Calculated properties

When Sc5TiN6 (C2/m) is calculated with r2SCAN, the unscreened Drude plasma frequency ħω_p is 3.97 eV, the lowest of the three principal unscreened plasma energies is 3.82 eV, the lowest plasmon frequency is 1.40 eV, the extent of the optically clear region above the plasmon energy is 0.78 eV, the total solar absorptance of an opaque surface is 61 % and the luminous transmittance of a 10 nm thick film is 70 %.
We ran r2SCAN on Al3PtNb2 (P6_3/mmc) and found that its unscreened Drude plasma frequency ħω_p is 3.02 eV, its lowest of the three principal unscreened plasma energies is 2.30 eV, its lowest plasmon frequency is 20.08 eV, its total solar absorptance of an opaque surface is 43 %, its luminous transmittance of a 10 nm thick film is 22 % and its width of the hyperbolic region is 0.00 eV.
When Rh2Mg3Li (P-3m1) is calculated with r2SCAN, the unscreened Drude plasma frequency ħω_p is 4.35 eV, the lowest of the three principal unscreened plasma energies is 4.13 eV, the lowest plasmon frequency is 14.11 eV, the Q_LSP (−ε′/ε″) at 633 nm is 0.70, the total solar absorptance of an opaque surface is 34 % and the luminous transmittance of a 10 nm thick film is 34 %.
We ran r2SCAN on SnFe4Sc (F-43m) and found that its unscreened Drude plasma frequency ħω_p is 3.05 eV, its lowest plasmon frequency is 15.85 eV, its Q_LSP (−ε′/ε″) at 633 nm is 0.05, its total solar absorptance of an opaque surface is 43 %, its luminous transmittance of a 10 nm thick film is 22 % and its average interband dielectric loss factor ε″ over the 800–2500 nm band is 42.
We ran r2SCAN on Sc5Ru4Ge (P4/mmm) and found that its unscreened Drude plasma frequency ħω_p is 5.58 eV, its lowest of the three principal unscreened plasma energies is 3.43 eV, its lowest plasmon frequency is 12.75 eV, its total solar absorptance of an opaque surface is 42 %, its luminous transmittance of a 10 nm thick film is 29 % and its width of the hyperbolic region is 0.11 eV.
We ran r2SCAN on Li2Pd2Cd2InSn (P-4m2) and found that its unscreened Drude plasma frequency ħω_p is 6.79 eV, its lowest of the three principal unscreened plasma energies is 6.37 eV, its lowest plasmon frequency is 11.45 eV, its Q_LSP (−ε′/ε″) at 633 nm is 0.44, its total solar absorptance of an opaque surface is 30 % and its luminous transmittance of a 10 nm thick film is 36 %.
We ran r2SCAN on GaNiSb (F-43m) and found that its unscreened Drude plasma frequency ħω_p is 5.89 eV, its lowest plasmon frequency is 15.85 eV, its total solar absorptance of an opaque surface is 41 %, its luminous transmittance of a 10 nm thick film is 12 % and its average interband dielectric loss factor ε″ over the 800–2500 nm band is 16.
We ran r2SCAN on GaAu4Ge (P4/mmm) and found that its unscreened Drude plasma frequency ħω_p is 8.02 eV, its lowest of the three principal unscreened plasma energies is 7.96 eV, its lowest plasmon frequency is 11.42 eV, its Q_LSP (−ε′/ε″) at 633 nm is 2.4, its total solar absorptance of an opaque surface is 19 % and its luminous transmittance of a 10 nm thick film is 39 %.
We ran r2SCAN on ZrMg6Ca (P-6m2) and found that its unscreened Drude plasma frequency ħω_p is 3.14 eV, its lowest of the three principal unscreened plasma energies is 2.74 eV, its lowest plasmon frequency is 11.52 eV, its Q_LSP (−ε′/ε″) at 633 nm is 0.29, its total solar absorptance of an opaque surface is 36 % and its luminous transmittance of a 10 nm thick film is 26 %.
When Rh4MgYSb2 (R-3m) is calculated with r2SCAN, the unscreened Drude plasma frequency ħω_p is 4.11 eV, the lowest of the three principal unscreened plasma energies is 3.70 eV, the lowest plasmon frequency is 17.62 eV, the Q_LSP (−ε′/ε″) at 633 nm is 0.00, the total solar absorptance of an opaque surface is 45 % and the luminous transmittance of a 10 nm thick film is 30 %.
We ran r2SCAN on Mg8Sr3Ba (P3m1) and found that its unscreened Drude plasma frequency ħω_p is 3.15 eV, its lowest of the three principal unscreened plasma energies is 2.55 eV, its lowest plasmon frequency is 9.23 eV, its Q_LSP (−ε′/ε″) at 633 nm is 1.8, its total solar absorptance of an opaque surface is 26 % and its luminous transmittance of a 10 nm thick film is 45 %.
We ran r2SCAN on PdHf5Sb3 (P6_3/mcm) and found that its unscreened Drude plasma frequency ħω_p is 2.73 eV, its lowest of the three principal unscreened plasma energies is 2.01 eV, its lowest plasmon frequency is 17.76 eV, its total solar absorptance of an opaque surface is 44 %, its luminous transmittance of a 10 nm thick film is 23 % and its width of the hyperbolic region is 0.00 eV.
We ran r2SCAN on AlRu10Nb5B4 (P4/m) and found that its unscreened Drude plasma frequency ħω_p is 3.18 eV, its lowest of the three principal unscreened plasma energies is 1.99 eV, its total solar absorptance of an opaque surface is 46 %, its luminous transmittance of a 10 nm thick film is 12 %, its width of the hyperbolic region is 0.00 eV and its average interband dielectric loss factor ε″ over the 800–2500 nm band is 17.
We ran r2SCAN on BaPd2Al3 (Cmcm) and found that its unscreened Drude plasma frequency ħω_p is 3.31 eV, its lowest of the three principal unscreened plasma energies is 2.88 eV, its lowest plasmon frequency is 11.43 eV, its Q_LSP (−ε′/ε″) at 633 nm is 0.28, its total solar absorptance of an opaque surface is 43 % and its luminous transmittance of a 10 nm thick film is 33 %.
We ran r2SCAN on SnAuPd4 (C2/m) and found that its unscreened Drude plasma frequency ħω_p is 5.84 eV, its lowest of the three principal unscreened plasma energies is 5.10 eV, its Q_LSP (−ε′/ε″) at 633 nm is 0.55, its total solar absorptance of an opaque surface is 34 %, its luminous transmittance of a 10 nm thick film is 30 % and its width of the hyperbolic region is 0.00 eV.
When Bi3In3Sr2 (Pmmm) is calculated with r²SCAN+rVV10, the unscreened Drude plasma frequency ħω_p is 5.24 eV, the lowest of the three principal unscreened plasma energies is 3.89 eV, the lowest plasmon frequency is 11.03 eV, the Q_LSP (−ε′/ε″) at 633 nm is 0.84, the total solar absorptance of an opaque surface is 25 % and the luminous transmittance of a 10 nm thick film is 22 %.